First-principles data

At the SevenNet-0 (machine-learned potential) level, tetragonal Pb2IrO4 (space group P4/mmm) shows a unit cell volume (7 atoms) of 120.5 Å³. According to DFT (PBE), KSe3Br (space group R3m) has a unit cell volume (hexagonal axes, 15 atoms) of 548.5 Å³. According to DFT (PBEsol), ScF3 (space group Pm-3m) has a unit cell volume (Z = 1) of 65.00 Å³. At the r2SCAN meta-GGA level, monoclinic Li4Al8Nb3VN16 (space group P21) shows a unit cell volume of 714.9 Å³ and a number of formula units Z of 2. At the DFT (PBEsol) level, orthorhombic Pd3Ag2Sb (space group Cmmm) (remark: doubtful: it relaxed to a cell whose proportions differ from the given one's by over 8%) shows a unit cell volume (12 atoms) of 194.8 Å³. According to r2SCAN meta-GGA, hexagonal TaGe (space group P63/mmc) has a unit cell volume (4 atoms) of 87.29 Å³. At the optB88-vdW level, MgScV2N (space group P4/mmm) shows a unit cell volume (Z = 1) of 71.70 Å³. At the r2SCAN meta-GGA level, monoclinic BaCaU2Pt4 (space group P2/c) shows a unit cell volume of 394.7 Å³ and a number of atoms in the cell of 16. At the MACE-MPA-0 (machine-learned potential) level, triclinic Ca2Si3GeO10 (space group P-1) shows a unit cell volume of 173.1 Å³, a number of formula units Z of 1 and a volume per atom of 10.82 Å³. At the r2SCAN+rVV10 level, orthorhombic strontium sulfate (space group Pmn21) shows a unit cell volume of 171.2 Å³ and a number of atoms in the cell of 12. According to r2SCAN meta-GGA, Co2AgZn9 (space group P4/mmm) has a unit cell volume of 160.4 Å³ and a number of atoms in the cell of 12. According to rVV10, trigonal Ti4NbS5Se5 (space group P3m1) has a unit cell volume of 316.0 Å³, a number of formula units Z of 1 and a volume per atom of 21.07 Å³. At the HSE06 hybrid DFT level, rhombohedral HgZn3SeTe3 (space group R3m) shows a unit cell volume (hexagonal axes) of 696.6 Å³, a number of formula units Z of 3 and a volume per atom of 29.02 Å³. According to r2SCAN+U, monoclinic TlCeSn2Br8 (space group P2/m) has a unit cell volume (12 atoms) of 451.9 Å³. According to r2SCAN+D3, EuWO4 (space group I41/a) (remark: D3 may have made this false) has a unit cell volume (24 atoms) of 334.8 Å³. According to DFT-LDA, In3GaSb4 (space group P-43m) has a unit cell volume of 253.9 Å³ and a number of atoms in the cell of 8. At the DFT-LDA level, rhombohedral zinc telluride (space group R3m) shows a unit cell volume (hexagonal axes) of 485.9 Å³, a number of atoms in the cell of 18 and a volume per atom of 27.00 Å³. According to r2SCAN+rVV10, orthorhombic Cd3BeS4 (space group Pmn21) has a unit cell volume (Z = 2) of 348.6 Å³ and a volume per atom of 21.79 Å³. According to r2SCAN meta-GGA, PdGa2O5 (space group C2/c) has a unit cell volume (32 atoms) of 327.7 Å³. According to r2SCAN meta-GGA, tetragonal Ta5VSn2 (space group P-4m2) has a unit cell volume (8 atoms) of 145.0 Å³. At the PET-OMat-S (machine-learned potential) level, In4AlPAs4 (space group Imm2) shows a unit cell volume of 552.4 Å³ and a number of atoms in the cell of 20. According to DFT-LDA, rhombohedral GaAl3P2Bi2 (space group R3m) has a unit cell volume (hexagonal axes) of 599.6 Å³ and a number of atoms in the cell of 24. According to r2SCAN+D3(BJ)-ATM, trigonal RbMgSbI6 (space group P312) has a unit cell volume of 401.0 Å³ and a number of formula units Z of 1. At the r2SCAN meta-GGA level, monoclinic lanthanum tantalate (space group P2/c) shows a unit cell volume (Z = 2) of 165.7 Å³. According to DFT (PBEsol), monoclinic Au3In2Ag (space group C2/m) has a unit cell volume of 228.4 Å³, a number of atoms in the cell of 12 and a volume per atom of 19.03 Å³. At the r2SCAN+rVV10 level, Tl2Sb3AsO12 (space group P312) shows a unit cell volume (Z = 1) of 242.5 Å³. According to r2SCAN meta-GGA, CuAu-ordered copper indium sulfide has a unit cell volume (4 atoms) of 84.88 Å³ and a volume per atom of 21.22 Å³. At the DFT (PBEsol) level, monoclinic scandium(III) selenide (space group C2/c) shows a unit cell volume (Z = 4) of 464.0 Å³ and a volume per atom of 23.20 Å³. According to PET-OMat-S (machine-learned potential), trigonal Mn5Ge (space group P-3m1) has a unit cell volume of 70.10 Å³ and a number of formula units Z of 1. At the r2SCAN-L level, cubic CaAu2In (space group Fm-3m) shows a unit cell volume (Z = 4) of 348.9 Å³. At the DFT (PBEsol) level, LaB6 (space group Pm-3m) shows a unit cell volume (7 atoms) of 70.42 Å³. According to PET-OMat-S (machine-learned potential), Zn3GeS2Se2 (space group Cmmm) has a unit cell volume of 301.3 Å³ and a number of formula units Z of 2.